Calculated properties

cubic mercuric peroxide (space group Pa-3, #205) by MACE-MPA-0 (machine-learned potential) -> unit cell volume (Z = 4) 178.4 Å³
Ba3Pd3Zn3GaSi2 (space group Cm) by MACE-MPA-0 (machine-learned potential) -> unit cell volume 587.5 Å³, number of formula units Z 2
cubic TiAgCu2 (space group Fm-3m, #225) by GGA-PBE -> unit cell volume 231.3 Å³, number of atoms in the cell 16, volume per atom 14.46 Å³
monoclinic NaAuBr3 (space group C2/m, #12) by GGA-PBE -> unit cell volume 645.7 Å³, number of formula units Z 4
hexagonal RbFe3O6 (space group P6_3/m, #176) by r2SCAN+U -> unit cell volume (Z = 2) 302.2 Å³
monoclinic Mg7Si4O14(OH)2 (space group C2, #5) by B3LYP -> unit cell volume (Z = 2) 549.8 Å³
monoclinic Tb2Mo4Al3C3 (space group C2/m, #12) by r²SCAN -> unit cell volume 361.9 Å³, number of formula units Z 2
rhombohedral Li3Cr2Os3O12 (space group R3, #146) by r²SCAN -> unit cell volume (hexagonal axes) 586.8 Å³, number of atoms in the cell 60, volume per atom 9.780 Å³
monoclinic Ta4Co7Cu (space group C2/m, #12) by SCAN -> unit cell volume (24 atoms) 294.4 Å³
trigonal HfZr7N4 (space group P3m1, #156) by r²SCAN -> unit cell volume 195.6 Å³, number of formula units Z 1
monoclinic PbSnTeSe (space group P2_1/m, #11) by rVV10 -> unit cell volume 257.6 Å³, number of formula units Z 2
monoclinic CdSn3Ta2O9 (space group Cm, #8) by r²SCAN -> unit cell volume 433.2 Å³, number of atoms in the cell 30
Zn5SSe2Te2 (space group R3m) by GGA-PBE -> unit cell volume (hexagonal axes) 756.6 Å³, number of formula units Z 3
MgSb4O8 (space group P-1) by r2SCAN+D3(BJ)-ATM -> unit cell volume (Z = 1) 184.8 Å³
monoclinic K3PaU2As6 (space group C2/m, #12) by r2SCAN+rVV10 -> unit cell volume (Z = 2) 703.7 Å³
MgGa2Te4 (space group R-3m) by r2SCAN+D3(BJ) -> unit cell volume (hexagonal axes) 643.8 Å³, number of formula units Z 3
ZrSeTe (space group Cm) by r2SCAN+D3(BJ) -> unit cell volume 683.7 Å³, number of atoms in the cell 24
monoclinic RaBiBS4 (space group C2/m, #12) by r2SCAN+rVV10 -> unit cell volume (Z = 4) 721.0 Å³, volume per atom 25.75 Å³
triclinic AlInSiGeO7 (space group P1, #1) by r²SCAN -> unit cell volume 122.1 Å³, number of formula units Z 1
Au2Ag3Pd5Sn2 (space group Cm) by HSE -> unit cell volume 408.8 Å³, number of formula units Z 2
tetragonal Al2CS (space group I-42d, #122) by r²SCAN -> unit cell volume 243.4 Å³, number of atoms in the cell 16
tetragonal Cs2CuAsF6 (space group P4/mmm, #123) by SevenNet-0 (machine-learned potential) -> unit cell volume (Z = 1) 190.9 Å³
Mg6SSe2Te3 (space group Pm) by LDA -> unit cell volume (Z = 1) 341.9 Å³
monoclinic Sb2N2S3F12 (space group C2, #5) by r2SCAN+rVV10 -> unit cell volume (Z = 2) 566.6 Å³, volume per atom 14.91 Å³
monoclinic Au2Cu4Sn3 (space group C2/m, #12) by GGA-PBEsol -> unit cell volume (Z = 2) 314.6 Å³, volume per atom 17.48 Å³
tetragonal SrPtGa6 (space group P4/mmm, #123) by MACE-MPA-0 (machine-learned potential) -> unit cell volume 162.5 Å³, number of formula units Z 1
orthorhombic Mg3Y2Co2 (space group Cmmm, #65) by r²SCAN -> unit cell volume (14 atoms) 301.8 Å³
β-trisilicon tetranitride by HSE -> unit cell volume (Z = 2) 144.9 Å³
orthorhombic Sc3Cd2AgSn3 (space group Amm2, #38) by GGA-PBEsol -> unit cell volume 392.8 Å³, number of atoms in the cell 18
tetragonal Fe4CoPdNi2 (space group I4mm, #107) by GGA-PBEsol -> unit cell volume (16 atoms) 182.6 Å³, volume per atom 11.41 Å³
monoclinic Ti2Nb2C3 (space group C2/m, #12) by r²SCAN -> unit cell volume 168.7 Å³, number of formula units Z 2
orthorhombic BaIrCd2 (space group Cmcm, #63) by r²SCAN -> unit cell volume (Z = 4) 415.0 Å³